* NbRh/aluminum antimonide (001) Schottky contact: r2SCAN with HSE06 band edges (remark: this method failed its lab check) electron injection barrier 0.92 eV, hole injection barrier 0.65 eV
* KNa₃FeH₆ [No. 166]: HSE calculated lowest direct bandgap 2.80 eV, calculated band gap with SOC 2.68 eV
* Sr₄CuFe₃O₁₂ [No. 229]: r2SCAN+U nearest-neighbour bond length d(Fe–O) 1.87 Å, nearest-neighbour bond length d(Cu–O) 1.96 Å, nearest-neighbour bond length d(Sr–O) 2.71 Å
* BiIn3Te2 [I4/mmm]: r2SCAN+rVV10, with faces that a learned potential relaxed and DFT didn't 5 nm particle formation energy from slabs optimized with a machine learning potential rather than DFT -0.169 eV atom⁻¹
* monoclinic As₂Se₃ [No. 14], absolute temperature 300 K: r2SCAN+rVV10 κ_ph 1.9 W/(m·K), lattice thermal conductivity κ_l in the absence of isotopic disorder 1.9 W/(m·K), phonon thermal conductivity κ_ph in grains of size 100 nm 1.5 W/(m·K), lattice thermal diffusivity (D_lat) 1.3 mm²/s, ρc_v 1.51 MJ/(m³ K), heat-capacity-weighted anharmonic linewidth (% of frequency) 1.2 [experimental value: As2Se3 (amorphous): thermal conductivity = 0.24 W/(m K)]
* Cs2UBr6 [Fm-3m], neutral Cs vacancy, 36-atom cell, from the pure elements: r²SCAN (remark: doubtful: it includes the strain energy of another functional's geometry) E_f 3.01 eV
* MnTe [No. 62]: r2SCAN+rVV10 m_e* (DOS) 3.8 m_0, N_C (300 K) 1.9e+20 cm^-3, energy offset of the next same-spin conduction band 0.06 eV, hole effective mass 1.6 m_0, m_dh* 1.8 m_0, hole effective density of states (Nv) at 300 K 5.9e+19 cm^-3 [experimental value: MnTe (hexagonal, P63/mmc): hole mass = 0.47 m_e (5e+19 carriers per cm³, 77 to 240 K, p-type, from thermopower)]
* alpha-SnO [P4/nmm]: r2SCAN+rVV10 (remark: without LO-TO splitting) maximum zone-center phonon frequency (no LO-TO splitting) 480 cm⁻¹